First-principles data

Within r²SCAN, ordered LaNi2In0.5Al0.5 (P-3m1, No. 164) is found to have a permittivity at 633 nm (ε1) of -4.1 and a permittivity at 633 nm (ε2) of 19.

V3AuN (Pm-3m, No. 221) was studied in r²SCAN (remark: metallic, and in good metals electrons carry most of the heat), where its bulk over shear modulus equals 1.59, its longitudinal sound speed equals 6.09 km/s, its transverse sound speed equals 3.56 km/s, its mean sound speed equals 3.95 km/s, its Debye temperature equals 503 K and its minimum lattice thermal conductivity equals 1.3 W/(m K).

Y2Se3 (R-3c, No. 167) was studied in HSE, where its formation energy equals -2.15 eV per atom.

Within HSE, Y2(SeO4)3 (Pbcn, No. 60) is found to have a calculated least direct gap of 6.44 eV, a density of 3.24 g/cm³ and an energy above competing phases of -66 meV/atom.

Within r²SCAN, Sc4Nb2Si3C3 (C2/c, No. 15) is found to have a states at the Fermi level per eV per atom of its element (Sc 3d) of 0.49, a states at the Fermi level per eV per atom of its element (Nb 4d) of 0.81, a states at the Fermi level per eV per atom of its element (Si 3p) of 0.18 and a states at the Fermi level per eV per atom of its element (C 2p) of 0.11.

Ti3AlC (Pm-3m, No. 221) (uniaxial strain ε = +2.25% along [110]) was studied in SevenNet-l3i5 (machine-learned potential), where its lowest optical phonon at the zone centre (negative if imaginary) equals 156.1 cm⁻¹.

TlCdMnCl5 (C2/c, No. 15) was studied in r2SCAN+U+rVV10, where its energy above hull equals 61 meV/atom, its density equals 4.13 g/cm³ and its formation energy with spin-orbit coupling equals -1.348 eV/atom.

Within r²SCAN, Ba2YNbO6 (I4/m, No. 87) (T = 300 K) is found to have a cubic forces at classical thermal displacements percent of harmonic of 14, a four phonon percent of heat carrying phonons scattering of 22 and a tunnelling percent of conductivity of 27.